Simulation summary

Formula & Space group & Functional & Result \\
\hline
VCaSbO$_6$ & P$\bar{3}$1c & r2SCAN & unit-cell volume (Z = 2) 227.0 Å³ \\
orthorhombic SiS2 & Ibam & r²SCAN+D4 & unit-cell volume (Z = 4) 295.2 Å³ \\
Sn$_4$Pt$_3$IrSc$_2$ & P$\bar{4}$m2 & r2SCAN & unit-cell volume (Z = 1) 206.1 Å³ \\
TlPdRb & P2$_1$/m & r2SCAN & unit-cell volume 195.1 Å³; number of atoms in the cell 6 \\
Ga$_5$Ru$_6$Sc & Cmmm & r2SCAN & unit-cell volume 334.6 Å³; number of atoms in the cell 24 \\
ordered Ba0.5Sr0.5Fe2PAs & Amm2 & HSE06 & unit-cell volume (20 atoms) 351.3 Å³; volume per atom 17.57 Å³ \\
Ge$_3$Si$_5$ & P3m1 & PBE & unit-cell volume 173.2 Å³; number of atoms in the cell 8 \\
Rh$_2$CrGaO$_6$ & C2/c & HSE06 & unit-cell volume 804.0 Å³; number of atoms in the cell 80 \\
Zn$_4$Pt$_5$Fe & P4/mmm & SevenNet-l3i5 (machine-learned potential) & unit-cell volume (10 atoms) 142.5 Å³ \\
Zn$_2$GeSiSbAs$_3$ & P1 & PBEsol & unit-cell volume 185.4 Å³; number of formula units Z 1 \\
In$_2$Sc$_6$O & Fm$\bar{3}$m & r2SCAN & unit-cell volume (Z = 4) 724.3 Å³ \\
CdMg$_2$Te$_3$ & Cc & r2SCAN & unit-cell volume 822.0 Å³; number of atoms in the cell 24 \\
EuCeN$_2$ & P4/mmm & r2SCAN & unit-cell volume (4 atoms) 64.72 Å³ \\
BeCO3 & Cc & HSE06 & unit-cell volume (Z = 4) 215.8 Å³; volume per atom 10.79 Å³ \\
NbTaGa$_2$Ba$_2$O$_{10}$ & P$\bar{1}$ & PBEsol & unit-cell volume 229.5 Å³; number of atoms in the cell 16 \\
Hg4Mg8Te7SSe4 & P3m1 & PBEsol & unit-cell volume (24 atoms) 734.4 Å³ \\
Zn$_2$CdMg$_2$S$_5$ & I$\bar{4}$m2 & r²SCAN+rVV10 & unit-cell volume 433.0 Å³; number of atoms in the cell 20 \\
PbTa$_5$ & Cmmm & PBEsol & unit-cell volume (12 atoms) 221.2 Å³ \\
CdS & P6$_3$/mmc & PET-MAD-S 1.6 (machine-learned potential) & unit-cell volume (4 atoms) 81.98 Å³ \\
ZrPbO$_3$ & P4mm & PBE+U & unit-cell volume (5 atoms) 74.88 Å³ \\
Zr$_2$PbBaO$_6$ & Pmm2 & MACE-MPA-0 (machine-learned potential) & unit-cell volume 153.4 Å³; number of formula units Z 1 \\
Zn$_5$MgGeO$_8$ & Immm & PBEsol & unit-cell volume (Z = 2) 306.4 Å³; volume per atom 10.21 Å³ \\
AuK$_3$Rb$_2$O$_2$Te & Pmm2 & SCAN+rVV10 & unit-cell volume 276.9 Å³; number of formula units Z 1; volume per atom 30.77 Å³ \\
Ni$_4$Nb$_3$TaSi$_4$ & Pm & PBEsol & unit-cell volume 158.5 Å³; number of formula units Z 1 \\
NbCo$_3$Li$_2$O$_8$ & P6$_3$mc & r²SCAN+rVV10 & unit-cell volume 258.4 Å³; number of formula units Z 2 \\
In$_4$CdAs$_4$S & R3m & PBE & unit-cell volume (hexagonal axes, 30 atoms) 869.4 Å³ \\
Pb$_3$Si$_3$C$_8$ & R3m & r2SCAN & unit-cell volume (hexagonal axes) 548.0 Å³; number of atoms in the cell 42; volume per atom 13.05 Å³ \\
TaSr$_2$RbO$_5$ & Immm & HSE06 & unit-cell volume 289.1 Å³; number of formula units Z 2; volume per atom 16.06 Å³ \\
Pb2Ge3Si3 & Pm & PET-OMAD-S (machine-learned potential) & unit-cell volume (8 atoms) 202.4 Å³ \\
rhombohedral C60 polymer (C) & - & r²SCAN+rVV10 & unit-cell volume (hexagonal axes) 1777 Å³; number of atoms in the cell 180 \\
CsCN & Pmmn & LDA & unit-cell volume (6 atoms) 169.4 Å³; volume per atom 28.23 Å³ \\
CuNiCo$_2$ & I4/mmm & PET-OMat-S (machine-learned potential) & unit-cell volume (Z = 2) 88.65 Å³; volume per atom 11.08 Å³ \\